Ge1 Ni1 O3 (R-3) by DFT-HSE06 -> net moment per formula unit 0.00 μB